DFT results

With DFT-LDA, we obtain for NaCl-type scandium antimonide a unit-cell volume (Z = 4) of 188.9 Å³.
Calculations on SrPdBi2O6 [R3] with vdW-DF2 yield a unit-cell volume (hexagonal axes) of 490.2 Å³ and a number of atoms in the cell of 30.
With PBE+U, we obtain for Y4Cr3O12 [R-3] a unit-cell volume (hexagonal axes, 57 atoms) of 639.5 Å³ and a volume per atom of 11.22 Å³.
With r²SCAN, we obtain for Ge2 Ni2 Y1 [I4/mmm] a unit-cell volume of 159.0 Å³ and a number of formula units Z of 2.
With MS2, we obtain for ordered W0.25Mo0.75N [P-6m2] a unit-cell volume of 79.99 Å³ and a number of atoms in the cell of 8.
With r²SCAN, we obtain for Ac4 La1 Pt4 [C2/m] a unit-cell volume of 586.6 Å³ and a number of formula units Z of 2.
Calculations on Au1 Be2 Cu2 [I4/mmm] with r²SCAN yield a unit-cell volume of 112.1 Å³ and a number of formula units Z of 2.
With GGA-PBEsol, we obtain for C1 Ge3 Hf1 Si3 [R3m] a unit-cell volume (hexagonal axes, Z = 3) of 467.8 Å³.